Computed values

With r²SCAN, we obtain for La3Ag2Ga4 [C2/m, monoclinic] a unit cell volume (Z = 2) of 427.1 Å³ and a volume per atom of 23.73 Å³.